First-principles data

Mn3Sn intermetallic (Pm-3n, #223) / DFT-r2SCAN / Mn-3d N(EF) per eV per Mn atom: 0.62 / Sn-5s N(EF) per eV per Sn atom: 0.019 / Sn-5p N(EF) per eV per Sn atom: 0.21
VTeSe4 (C2/m, #12) / r2SCAN + SOC / m_orb(V) for M ∥ b: -0.035 μB
CaSc2Rh3 intermetallic (P4/mmm, #123) / DFT-r2SCAN / formation energy from the elements: -0.85 eV/atom
Al2Si2SO5 (Cm, #8) / DFT-r2SCAN (remark: doubtful) / CBM effective mass: 1.16 mₑ
Ag2In2Se3S (C2, #5), F(S) defect, optimal growth conditions for forming the defect / r2SCAN+rVV10 with HSE06 band edges (remark: further charges may be stable) / formation energy E_f of the defect with charge +1 for a Fermi level at the top of the valence band: 0.50 eV / formation energy E_f of the defect with charge -1 for a Fermi level at the top of the valence band: 2.72 eV
gallium niobium fluoride GaNbF6 (Fm-3m, #225) / DFT-HSE06 / mass density: 2.436 g/cc / average nearest-neighbor distance: 1.992 Å / lattice constant a: 9.103 Å / mean bond length between the Ga site and its 6 nearest neighbours: 2.654 Å
Cu3Ga3Te4Se2 (C2, #5), V(Se) defect, 2a (0, 0.25, 0) / DFT-HSE06 (remark: further charges may be stable) / (0/-2) defect level above the top of the valence band: 0.92 eV / (0/-2) defect level below the bottom of the conduction band: 0.39 eV
SrAlSbO5 (C2/c) / DFT-r2SCAN / G: 37.7 GPa / Young's modulus of elasticity: 103 GPa / Poisson's ratio ν: 0.36 / mass density: 5.02 g/cc / bulk modulus B: 120 GPa / universal anisotropy index A^U: 34
hafnium niobium oxide HfNb3O6 (R-3, #148), free holes / r2SCAN + SOC (remark: The undoped crystal's own electrons and holes change the coefficient by 10 μV/K or more up to 10¹⁸ per cm³ at 900 K, and the second set's often at heavier doping and lower temperature too. Those values hang on the gap, and on giving electrons and holes the same relaxation time. r2SCAN usually makes a gap too narrow. HSE06 gives these bands a gap of 2.00 eV) / 900 K Seebeck coefficient when doped to 1e+18 carriers per cubic centimeter: 637 μV/K / 900 K Seebeck coefficient when doped to 1e+19 carriers per cubic centimeter: 545 μV/K / 900 K Seebeck coefficient when doped to 1e+20 carriers per cubic centimeter: 349 μV/K / 900 K Seebeck coefficient when doped to 1e+21 carriers per cubic centimeter: 153 μV/K
Sc6SbSe5 (C2/m, #12) / DFT-r2SCAN / plasma energy ħω_p: 4.01 eV / r.m.s. Fermi speed: 4.87 ×10⁵ m/s / λ × ρ0: 15.7 ×10⁻¹⁶ Ω m² / ωp,min: 3.57 eV / plasma frequency along the direction where it is highest: 4.21 eV / ρλ along the most favorable axis: 14.6 ×10⁻¹⁶ Ω m²
Sr2MgZn2Sn2(PO4)4 (P1, #1) / r2SCAN shifted to the HSE06 gap / calculated absorption onset energy minus bandgap: 0.18 eV / lowest photon energy with direct absorption coefficient α_dir ≥ 10 μm⁻¹: 2.77 eV / direct optical absorption coefficient α at λ = 589 nm: 0.00 per μm / ideal solar conversion efficiency of a 0.5 micron thick PV cell without phonon-assisted absorption: 7.1 %
lanthanum yttrium indium oxide LaY3In4O12 (Pm, #6) / SevenNet-0 (machine-learned potential) / vt (polycrystal): 2.818 km s⁻¹ / elastic-constant Debye temperature TD: 393.6 K
Zr3CoNiPtAl3 (P-6, #174) / DFT-r2SCAN / main component Vzz of the EFG tensor at Al: 0.92 ×10²¹ V/m² / ηQ(Al): 0.43 / modulus of the aluminum nuclear quadrupole coupling e²Qq/h: 3.26 MHz / frequency of the uppermost Al NQR line: 0.944 MHz
P4/mbm Mo3B2(100) on F-43m AlSb(100), fit 2 / r2SCAN+rVV10 / minimum atom–atom distance between film and substrate: 2.22 Å / potential step due to the interface dipole: -0.694 eV
tetragonal Nb5Ge3, (102) surface / DFT-r2SCAN / E_vac − EF: 4.14 eV
Ni2PdO4 (Cmmm) / r2SCAN+U / me* along b: 0.66 mₑ / effective mass of electrons along the crystallographic a axis: 0.86 mₑ / effective electron mass in the c direction: 1.1 mₑ
K5AtO6 (C2/m, #12) / DFT-r2SCAN / calculated smallest direct gap: 1.58 eV / calculated band gap with SOC: 1.54 eV / calculated Eg^dir (with SOC): 1.62 eV
Li3Hf4Ni4In3Pb (R3m, #160), temperature: 300 / Boltzmann equation in PET-MAD, on a structure that the potential relaxed and DFT didn't / relative coherence contribution to the lattice thermal conductivity at 300 K (BTE, machine-learned potential): 6.43 % / fraction of the scattering of heat-carrying phonons arising from four-phonon (4ph) processes at 300 K in a Boltzmann transport calculation with a machine learning interatomic potential (MLIP): 6.8 % / phonon mean free path at which the normalized cumulative κL reaches 0.5 (BTE with an MLFF, T = 300 K): 30.4 nm / κph(300 K) along a from Boltzmann transport with a machine-learned force field: 2.86 W/m-K / lattice thermal conductivity κb at 300 K from BTE calculations with an ML potential: 2.86 W/m-K / c-axis lattice thermal conductivity at 300 K from the Boltzmann transport equation with a machine-learned potential: 2.70 W/m-K
calcium tantalum oxide Ca4Ta2O9 (P21/c, #14) / DFT-r2SCAN (remark: without LO-TO splitting) / top zone-centre optical mode: 814 cm-1
Cd2TeSe (I-42d, #122), free holes / r2SCAN + SOC (remark: The undoped crystal's own electrons and holes change the coefficient by 10 μV/K or more up to 10¹⁸ per cm³ at 900 K, and the second set's often at heavier doping and lower temperature too. Those values hang on the gap, and on giving electrons and holes the same relaxation time. r2SCAN usually makes a gap too narrow. HSE06 gives these bands a gap of 1.27 eV) / peak relaxation-time-normalized power factor at 300 K: 6.2 ×10¹⁰ W/(m K² s) / peak relaxation-time-normalized power factor at 600 K: 18 ×10¹⁰ W/(m K² s) / peak relaxation-time-normalized power factor at 900 K: 35 ×10¹⁰ W/(m K² s)
yttrium scandium selenide Y2ScSe3 (Immm, #71) / DFT-r2SCAN / elastic stiffness constant C44: 19.7 GPa / elastic stiffness constant C55: 89.6 GPa / elastic stiffness constant C66: 20.7 GPa
calcium rhodium oxide CaRh3O4 (Pm-3n, #223) / DFT-HSE06 / calculated energy gap: 0.00 eV
Li2Ba2SbAs (P-6m2, #187), V(Li) defect, 1a site at x = 0, y = 0, z = 0, growth conditions giving the lowest defect formation energy / r2SCAN+rVV10 with HSE06 band edges (remark: further charges may be stable) / formation energy with the Fermi level at midgap: -0.05 eV
AtI3 (Cmc21) / rVV10 / lowest ω_opt(Γ) (< 0 if imaginary): 22.86 cm-1